Simulation summary

- TaWAl2 [Pm]: HSE06 cell volume (4 atoms) 63.34 Å³, volume per atom 15.84 Å³
- WMoN2 [P3m1]: SevenNet-0 (machine-learned potential) cell volume 47.98 Å³, number of formula units Z 1
- AgInSiSe4 [I-4]: r²SCAN+rVV10 cell volume (Z = 2) 354.9 Å³
- Sn2OS3 [P-3m1]: r²SCAN+rVV10 cell volume 240.7 Å³, number of atoms in the cell 12, volume per atom 20.06 Å³
- rhombohedral perovskite LaCuO3: LDA cell volume (hexagonal axes, 30 atoms) 333.9 Å³
- Pb3Sn [P-4m2]: PET-MAD-S 1.6 (machine-learned potential) cell volume 159.1 Å³, number of formula units Z 1
- LaMg2InSn [I4mm]: r2SCAN cell volume 266.2 Å³, number of formula units Z 2
- WCoRu3 [Cm]: vdW-DF3-opt1 cell volume (Z = 2) 133.1 Å³
- CaSbS3 [Pnma]: r2SCAN cell volume 439.4 Å³, number of formula units Z 4
- HfFe3Ag2As4 [P21/m]: r²SCAN+rVV10 cell volume 676.8 Å³, number of formula units Z 4
- TiNb11 [Immm]: PET-OMat-S (machine-learned potential) cell volume (24 atoms) 436.8 Å³
- FeCdSn2SbAs3 [Cm]: PBEsol (remark: not the ground state) cell volume (16 atoms) 432.3 Å³
- RhCoRu2Ni2 [Cm]: r2SCAN cell volume 295.4 Å³, number of atoms in the cell 24, volume per atom 12.31 Å³
- PbGeTe2 [Pm]: r²SCAN+rVV10 cell volume (Z = 1) 128.5 Å³
- Ba7NiAl6Si7 [P-6m2]: r2SCAN cell volume (21 atoms) 574.6 Å³
- Y5Si3 [I4/mcm]: r2SCAN cell volume (Z = 4) 777.6 Å³, volume per atom 24.30 Å³